First-principles data

## K2LiMgCl5 [Cmc21]
r2SCAN+rVV10 results
convex hull distance ΔE_hull: 20 meV per atom
cohesive energy Ec: 3.55 eV/atom
mass density: 2.19 g/cm³

## KNa₂Ag₃Cl₆ [C2/m, monoclinic]
r2SCAN+rVV10 results
convex hull distance ΔE_hull: 30 meV per atom
cohesive energy Ec: 3.12 eV/atom
mass density: 3.82 g/cm³

## CaB₂S₄ [Cccm, orthorhombic]
r²SCAN results
convex hull distance ΔE_hull: 0.0 meV per atom
cohesive energy Ec: 4.81 eV/atom
mass density: 2.50 g/cm³

## KBa4B3N6 [Im-3m]
r²SCAN results
convex hull distance ΔE_hull: 0.0 meV per atom
cohesive energy Ec: 5.17 eV/atom
mass density: 4.49 g/cm³